| crystal | space group | case | theory | remark | result | experimental value |
|---|---|---|---|---|---|---|
| CaLa2Cu2O7 | I4/mmm | - | r2SCAN meta-GGA | - | energy above hull 70 meV/atom; cohesive energy 5.49 eV/atom; density 6.30 g/cm³ | - |
| Y₂Pd₄InGe₃ | P4̄m2, tetragonal | - | r2SCAN meta-GGA | - | interband ε2 (0.5 eV) 63; interband ε2 (0.75 eV) 35; interband ε2 (1 eV) 26; interband ε2 (1.25 eV) 19; interband ε2 (1.5 eV) 14; interband ε2 (2 eV) 11 | - |
| cubic zinc telluride | - | -1.5% biaxial strain in the (001) plane | bond-order (force field) | - | energy relative to the unstrained cell 2.713 meV/atom; mean in-plane stress, positive in tension -1.076 GPa | - |
| Rb₂LiCmI₆ | Fm3̄m, cubic | - | r²SCAN+rVV10 shifted to the HSE06 gap | - | refractive index at long wavelengths 1.89; electronic permittivity 3.56; refractive index at 589 nm 1.94; Abbe number 23; onset of direct absorption at 1 per μm 4.13 eV; calculated onset above band gap 0.11 eV | - |
| NaCHN₄·H₂O | Pmma, orthorhombic | - | r²SCAN+rVV10 | - | shear modulus 12.0 GPa; Young's modulus 31.7 GPa; Poisson ratio 0.32; density 1.82 g/cm³; hydrostatic bulk modulus 26.3 GPa; universal anisotropy index 3.9 | - |
| orthorhombic CaVO₃ | - | - | r2SCAN meta-GGA | - | density 4.33 g/cm³; energy above competing phases -14 meV/atom; cohesive energy 6.08 eV/atom | density = 4.291 g/cm³ (perovskite type, X-ray cell volume) |
| MgFeP₂O₇ | P1̄, triclinic | at 300 K | r²SCAN+U | - | median speed (heat carriers along the worst direction) 1.7 km/s; median lifetime (heat carriers along the worst direction) 6.3 ps | - |
| rock-salt SrTe | Fm-3m | Na on Sr's site | HSE06 hybrid DFT | further charges may be stable | transition level above valence band (0/-1) 0.08 eV; transition level below conduction band (0/-1) 2.37 eV | - |
| Mn2B | I4/mcm | - | PBEsol+U | - | density of states within about 0.4 eV of the Fermi level 0.987 states/eV per atom | - |
| TiCo₂Ga₅ | I4/mmm, tetragonal | - | r2SCAN meta-GGA | - | mean interband ε2 from 800 to 2500 nm 30 | - |
| yttrium oxytelluride (Y₂O₂Te) | I4/mmm, tetragonal | tellurium-site vacancy (V_Te), in the growth that favours it most | r²SCAN with HSE06 band edges | further charges may be stable; Its formation energy is below zero at every Fermi level, so either the crystal takes up this defect in bulk, or a competing phase that would limit it isn't listed | formation energy with Fermi level in mid gap -1.60 eV | - |
| Ba₂PtAu | Amm2, orthorhombic | - | r2SCAN meta-GGA | - | mean Bader basin volume (Ba) 28.4 Å³; mean Bader basin volume (Pt) 35.3 Å³; mean Bader basin volume (Au) 33.9 Å³ | - |
| Y4NiAg | F-43m | - | r2SCAN meta-GGA | - | field gradient Vzz (Ni) 7.37 ×10²¹ V/m²; field gradient's asymmetry (Ni) 0.00; quadrupole coupling size (Ni) 28.9 MHz; highest NQR line (Ni) 14.4 MHz; field gradient Vzz (Ag) -0.61 ×10²¹ V/m²; field gradient's asymmetry (Ag) 0.00 | - |
| Fe₈Co₂GaSn | I4/mmm, tetragonal | - | DFT (PBEsol) | - | density of states within about 0.4 eV of the Fermi level 1.011 states/eV per atom; spin polarisation near the Fermi level -7.52 %; shear modulus (Hill average) 80.85 GPa; Young's modulus (Hill average) 210.1 GPa; highest zone-centre vibration of the computed cell 290.8 cm⁻¹; largest spin moment on one atom 2.590 μB | - |
| Ag₂SnSe₃ | Imm2, orthorhombic | - | r²SCAN + SOC | The undoped crystal's own electrons and holes change the coefficient by 10 μV/K or more up to 10²⁰ per cm³ at 300 K, up to 10²⁰ at 600 K and up to 10²⁰ at 900 K, and the second set's often at heavier doping and lower temperature too. Those values, of which some even have their sign reversed, hang on the overlap, and on giving electrons and holes the same relaxation time. r2SCAN can close a real gap | undoped conductivity over relaxation time (c, 300 K) 1.8 ×10¹⁸ per Ω m s; undoped conductivity over relaxation time (c, 600 K) 3.9 ×10¹⁸ per Ω m s; undoped conductivity over relaxation time (c, 900 K) 6.3 ×10¹⁸ per Ω m s | - |
| alpha-quartz silica | P3₂21, trigonal | sodium interstitial defect (Naᵢ) | DD-RSH-CAM | further charges may be stable | emission width at 300 K (hole capture at charge 0) 1.24 eV | - |